Compound & Space group & Theory & Result \\
\hline
Ca4BiSb3Se8F4 & I4mm & rev-vdW-DF2 & unit cell volume (Z = 2) 921.2 Å³; volume per atom 23.03 Å³ \\
Zn2IrHf3 & P-3m1, no. 164 & DFT-r2SCAN & unit cell volume 105.4 Å³; number of formula units Z 1 \\
AlCu2AgTe4 & I-42m, no. 121 & DFT-PBEsol & unit-cell volume 430.3 Å³; number of formula units Z 2; volume per atom 26.89 Å³ \\
GeBi2S2Te2 & Imm2 & PET-OMAD-S (machine-learned potential) & volume of the unit cell (14 atoms) 404.2 Å³ \\
Si2GeSn & P2/m, no. 10 & DFT-PBEsol & cell volume 192.2 Å³; number of atoms in the cell 8 \\
tin tungstate & P213, no. 198 & DFT-r2SCAN & volume of the unit cell (Z = 4) 401.3 Å³; volume per atom 16.72 Å³ \\
PdLa3Ba & I4mm, no. 107 & DFT-r2SCAN & unit-cell volume (Z = 2) 395.6 Å³ \\
Bi2GaSbTe6 & Cm & PBE+D3(BJ) & unit cell volume (20 atoms) 653.5 Å³ \\